Calculated properties

When Nd5Bi3 in P63/mcm is calculated with r²SCAN+rVV10, the electrons outside the atoms per formula unit is 0.02. When Hf6TiSb2 in P-62m is calculated with r2SCAN, the electrons outside the atoms per formula unit is 0.03.